r2SCAN meta-GGA gives UNi4In (F-43m) an ε_2^inter(3 eV) of 18 and an ε_2^inter(5 eV) of 12.

r2SCAN meta-GGA predicts that Hf2MnRu (P4/mmm, tetragonal) has an ε_2^inter(0.5 eV) of 69, an ε_2^inter(0.75 eV) of 46, an ε_2^inter(1 eV) of 48, an ε_2^inter(1.25 eV) of 39, an ε_2^inter(1.5 eV) of 32 and an ε_2^inter(2 eV) of 19.

r2SCAN+rVV10 predicts that spinel Sc2Te4Zn has an ε_2^inter(0.5 eV) of 0.84, an ε_2^inter(0.75 eV) of 0.38, an ε_2^inter(1 eV) of 0.53, an ε_2^inter(1.25 eV) of 0.75, an ε_2^inter(1.5 eV) of 1.7 and an ε_2^inter(2 eV) of 11.

r2SCAN meta-GGA predicts that C2Nb4SnZn (P-6m2, hexagonal) has an ε_2^inter(0.5 eV) of 69, an ε_2^inter(0.75 eV) of 37, an ε_2^inter(1 eV) of 42, an ε_2^inter(1.25 eV) of 42, an ε_2^inter(1.5 eV) of 24 and an ε_2^inter(2 eV) of 17.